At the r2SCAN shifted to the HSE06 gap with spin–orbit coupling level, Rb2BaPa2O7 (I4/mmm) shows a n(E ⊥ c) at 589 nm of 1.87 and a n (E ∥ c, λ = 589 nm) of 1.92. According to r2SCAN+rVV10 shifted to the HSE06 gap, Ni2PtS6 (C2/m) has an index of refraction at 589 nm along a principal axis tilted 16° from a of 3.01, a real part of the refractive index for E ∥ b at 589 nm of 4.62 and a refractive index n for 589 nm light polarised at 40° to the c axis of 4.78. According to r2SCAN+rVV10 shifted to the HSE06 gap, orthorhombic C8H4CuN2O4 (#62) has a refractive index for 589 nm light polarised parallel to the a-axis of 2.68, a real part of the refractive index for E ∥ b at 589 nm of 1.89 and a n (E ∥ c, λ = 589 nm) of 3.03. At the r2SCAN+rVV10 shifted to the HSE06 gap level, triclinic C18H14BrN3O2 (#2) shows an index of refraction at 589 nm along a principal axis tilted 23° from a of 1.71, a refractive index n for 589 nm light polarised at 35° to the c axis of 2.02 and a refractive index at 589 nm for light polarized at 35° to b of 2.84. According to r2SCAN shifted to the HSE06 gap with spin–orbit coupling, NaPbInCl6 (P-31c) has a n(E ⊥ c) at 589 nm of 1.96 and a n (E ∥ c, λ = 589 nm) of 1.95. According to r2SCAN+rVV10 shifted to the HSE06 gap, monoclinic C9H10O4 (#4) has a real part of the refractive index for E ∥ b at 589 nm of 1.63, an index of refraction at 589 nm along a principal axis tilted 45° from a of 1.74 and a refractive index n for 589 nm light polarised at 21° to the c axis of 1.77. According to r2SCAN+rVV10 shifted to the HSE06 gap, triclinic Br2CuI2In (#1) has an index of refraction at 589 nm along a principal axis tilted 22° from a of 2.18, a refractive index at 589 nm for light polarized at 5° to b of 2.21 and a refractive index n for 589 nm light polarised at 54° to the c axis of 2.30. At the r2SCAN shifted to the HSE06 gap level, triclinic AgCd2CuF8 (#2) shows a refractive index at 589 nm for light polarized at 49° to b of 1.57, a refractive index n for 589 nm light polarised at 44° to the c axis of 1.71 and a refractive index at 589 nm for light polarized at 42° to b of 1.75. At the r2SCAN+U shifted to the HSE06 gap level, monoclinic BaCo2O7Si2 (#15) shows a refractive index for 589 nm light polarised parallel to the a-axis of 1.73, a real part of the refractive index for E ∥ b at 589 nm of 1.74 and a n (E ∥ c, λ = 589 nm) of 1.76. According to r2SCAN+U+rVV10 shifted to the HSE06 gap, orthorhombic Cl4FeRb (#62) has a refractive index for 589 nm light polarised parallel to the a-axis of 1.79, a real part of the refractive index for E ∥ b at 589 nm of 1.77 and a n (E ∥ c, λ = 589 nm) of 1.78. According to r2SCAN+U shifted to the HSE06 gap, orthorhombic CrFeMg14O16 (#47) has a refractive index for 589 nm light polarised parallel to the a-axis of 1.77, a real part of the refractive index for E ∥ b at 589 nm of 1.75 and a n (E ∥ c, λ = 589 nm) of 1.75. At the r2SCAN shifted to the HSE06 gap level, tetragonal Ga3Rb2 (#139) shows a n(E ⊥ c) at 589 nm of 4.72 and a n (E ∥ c, λ = 589 nm) of 4.96. According to r2SCAN+rVV10 shifted to the HSE06 gap, Cs3AuHF (P21/m) has a n (E ∥ c, λ = 589 nm) of 1.91, a refractive index along a* (λ = 589 nm) of 1.93 and a real part of the refractive index for E ∥ b at 589 nm of 1.99. At the r2SCAN+U+rVV10 shifted to the HSE06 gap level, C6H12MnO14P2 (P-1) shows a refractive index n for 589 nm light polarised at 36° to the c axis of 1.53, an index of refraction at 589 nm along a principal axis tilted 42° from a of 1.62 and a refractive index at 589 nm for light polarized at 19° to b of 1.79. According to r2SCAN+rVV10 shifted to the HSE06 gap, monoclinic C13H14O3S2 (#4) has a refractive index n for 589 nm light polarised at 32° to the c axis of 1.62, a real part of the refractive index for E ∥ b at 589 nm of 1.81 and an index of refraction at 589 nm along a principal axis tilted 23° from a of 1.89. According to r2SCAN+rVV10 shifted to the HSE06 gap, hexagonal Ba2Mg2OSb2 (#194) has a n(E ⊥ c) at 589 nm of 3.63 and a n (E ∥ c, λ = 589 nm) of 2.96. At the r2SCAN+rVV10 shifted to the HSE06 gap level, triclinic C14H13CoNO7 (#2) shows an index of refraction at 589 nm along a principal axis tilted 35° from a of 1.66, a refractive index n for 589 nm light polarised at 42° to the c axis of 1.79 and a refractive index at 589 nm for light polarized at 50° to b of 1.88. At the r2SCAN shifted to the HSE06 gap level, trigonal Ba3O6Sn2Sr (#164) shows a n(E ⊥ c) at 589 nm of 2.26 and a n (E ∥ c, λ = 589 nm) of 2.12. At the r2SCAN shifted to the HSE06 gap level, rhombohedral Ba2CmTaO6 (#148) shows a n(E ⊥ c) at 589 nm of 2.09 and a n (E ∥ c, λ = 589 nm) of 2.07. At the r2SCAN+rVV10 shifted to the HSE06 gap level, triclinic C12H12CdN12 (#2) shows an index of refraction at 589 nm along a principal axis tilted 46° from a of 1.52, a refractive index n for 589 nm light polarised at 9° to the c axis of 1.65 and a refractive index at 589 nm for light polarized at 20° to b of 1.93. According to r2SCAN+U+rVV10 shifted to the HSE06 gap, orthorhombic Br2Cl2Na2V (#65) has a refractive index for 589 nm light polarised parallel to the a-axis of 1.74, a real part of the refractive index for E ∥ b at 589 nm of 1.73 and a n (E ∥ c, λ = 589 nm) of 1.77. At the r2SCAN+rVV10 shifted to the HSE06 gap level, C4H10Cl2S2Zn (P21/c) shows a refractive index n for 589 nm light polarised at 4° to the c axis of 1.71, a refractive index at 589 nm for light polarized almost perpendicular to the bc plane of 1.74 and a real part of the refractive index for E ∥ b at 589 nm of 1.78. According to r2SCAN+U+rVV10 shifted to the HSE06 gap, CsMgTiI6 (C2) has a refractive index n for 589 nm light polarised at 20° to the c axis of 2.00, an index of refraction at 589 nm along a principal axis tilted 21° from a of 2.05 and a real part of the refractive index for E ∥ b at 589 nm of 2.07. At the r2SCAN+U shifted to the HSE06 gap level, LiFeAs2O7 (C2) shows an index of refraction at 589 nm along a principal axis tilted 15° from a of 1.85, a refractive index n for 589 nm light polarised at 29° to the c axis of 1.91 and a real part of the refractive index for E ∥ b at 589 nm of 1.91.